Simulation summary

[r2SCAN meta-GGA] Hf2Cr2C3 (hafnium chromium carbide) (C2/m, #12): net magnetic moment = 0.00 μB per formula unit
[DFT (PBE)] Li2YBiS4 (lithium yttrium bismuth sulfide) (R-3m, #166): net magnetic moment = 0.00 μB per formula unit
[DFT (PBEsol)] CoAlSi (cobalt aluminum silicide) (Pnma, #62): net magnetic moment = 0.00 μB per formula unit
[r2SCAN meta-GGA] Ta4BTe8 (Pbam, #55): net magnetic moment = 0.00 μB per formula unit
[r2SCAN meta-GGA] Y-Ir compound YIr3 (R-3m, #166): net magnetic moment = 0.00 μB per formula unit
[TM] Ru3CoMn2Ca3Sb6 (F222, #22) (remark: doubtful; another spin order may be lower): net magnetic moment = 4.91 μB per formula unit
[DFT (PBE)] Ba-V-Al compound Ba7V6Al7 (P-3m1, #164): net magnetic moment = 0.00 μB per formula unit
[r2SCAN meta-GGA] copper metastannate (R-3, #148) (remark: another spin order may be lower): net magnetic moment = 1.0 μB per formula unit